Computed values

MACE-MPA-0 (machine-learned potential) run on Ti-V-Mn-Co compound TiVMnCo in #99 finished: conventional cell volume (4 atoms) = 50.05 Å³, volume per atom = 12.51 Å³
GGA-PBEsol run on scandium indium nitride ScInN2 in #115 finished: conventional cell volume (4 atoms) = 59.02 Å³
r²SCAN run on lithium silver protactinium oxide LiAgPa2O6 in #146 finished: conventional cell volume (hexagonal axes, 30 atoms) = 420.9 Å³
r²SCAN+D3(BJ) run on anti-Ruddlesden–Popper Ca4As2O finished: conventional cell volume = 312.8 Å³, number of formula units Z = 2, volume per atom = 22.34 Å³
r²SCAN run on InCu2SiS4 in I-42m finished: conventional cell volume (Z = 2) = 316.3 Å³, volume per atom = 19.77 Å³
r²SCAN+rVV10 run on Cs2GeTe4 in #62 finished: conventional cell volume (Z = 4) = 1108 Å³
PET-OMat (a learned potential that was trained on PBE), at its own relaxed structure and not DFT's run on Heusler Rh2CuSn in #225 finished: conventional cell volume (16 atoms) = 239.7 Å³, volume per atom = 14.98 Å³
PBE+D3(BJ) run on SiP2 in #55 finished: conventional cell volume = 452.2 Å³, number of formula units Z = 8
r²SCAN run on Sr-Ir-In compound SrIrIn2 in #63 finished: conventional cell volume = 388.3 Å³, number of atoms in the cell = 16
GGA-PBE run on Tm5Mn6Co13C6 in P6/mmm finished: conventional cell volume (Z = 1) = 354.6 Å³
GGA-PBEsol run on MgGeP2 in #38 finished: conventional cell volume (Z = 8) = 714.4 Å³
HISS+SOC run on barium copper nickel germanide Ba2CuNiGe6 in #38 finished: conventional cell volume (Z = 2) = 409.9 Å³
DFT-LDA run on B3 BeS finished: conventional cell volume (8 atoms) = 110.9 Å³, volume per atom = 13.86 Å³
r²SCAN run on Ge2W3O13 in P1 finished: conventional cell volume = 267.8 Å³, number of formula units Z = 1
r²SCAN run on Ga2AlAs2Sb in #44 finished: conventional cell volume (12 atoms) = 297.9 Å³
DFT-LDA run on Li3NbS3Te in #160 finished: conventional cell volume (hexagonal axes, Z = 3) = 645.8 Å³
HSE run on Sr-Au-Ga compound Sr2AuGa in #38 finished: conventional cell volume = 250.7 Å³, number of formula units Z = 2
r²SCAN run on RhO2 in P42/mnm finished: conventional cell volume = 62.12 Å³, number of formula units Z = 2, volume per atom = 10.35 Å³
r²SCAN run on Cs2Ca2H2Cl3F in #12 finished: conventional cell volume = 513.6 Å³, number of formula units Z = 2, volume per atom = 25.68 Å³
HSE run on Hg2Zn2SeTe3 in P-4m2 finished: conventional cell volume = 243.5 Å³, number of atoms in the cell = 8, volume per atom = 30.44 Å³
DFT-LDA run on zinc tin nitride ZnSnN2 in #187 finished: conventional cell volume = 50.89 Å³, number of atoms in the cell = 4
r²SCAN run on Na-Sr-Cd compound Na2Sr2Cd15 in #166 finished: conventional cell volume (hexagonal axes, 57 atoms) = 1365 Å³
MACE-MPA-0 (machine-learned potential) run on Ge2HfTiO6 in #160 finished: conventional cell volume (hexagonal axes) = 410.4 Å³, number of atoms in the cell = 30
r²SCAN run on Mg-Co-Cu compound Mg2Co3Cu in #166 finished: conventional cell volume (hexagonal axes) = 242.3 Å³, number of atoms in the cell = 18
r²SCAN run on Ni5O4(AsO4)2 in C2/m finished: conventional cell volume = 400.1 Å³, number of atoms in the cell = 38
r²SCAN run on ZrFe2Si2 in I4/mmm finished: conventional cell volume = 142.7 Å³, number of formula units Z = 2, volume per atom = 14.27 Å³
SCAN run on indium aluminum nitride In5AlN6 in #157 finished: conventional cell volume = 174.3 Å³, number of formula units Z = 1, volume per atom = 14.52 Å³
GGA-PBEsol run on calcium tin sulfide Ca2SnS3 in #71 finished: conventional cell volume = 276.7 Å³, number of formula units Z = 2
PET-MAD-S 1.6 (machine-learned potential) run on Al3BN4 in #6 finished: conventional cell volume = 147.7 Å³, number of atoms in the cell = 16, volume per atom = 9.232 Å³
GGA-PBE run on calcium titanium niobium oxide Ca2TiNbO6 in #123 finished: conventional cell volume (Z = 1) = 124.1 Å³
r²SCAN+U+rVV10 run on copper rhenium oxide CuReO4 in #63 finished: conventional cell volume (24 atoms) = 320.6 Å³
r²SCAN-L run on B4 ZnO finished: conventional cell volume = 48.07 Å³, number of atoms in the cell = 4